| formula | space group | system | theory | result | lab value |
|---|---|---|---|---|---|
| wurtzite MgSe | P6₃mc, No. 186 | (0001) plane strained biaxially by -2% | GLLB-SC | computed minimum direct band gap 5.079 eV | unstrained MgSe (zinc blende, F-43m): band gap 4.05 eV (300 K) |
| NaZn4Sb3 | P63/mmc | - | DFT (r2SCAN) | formation energy from the elements -0.2 eV/atom | - |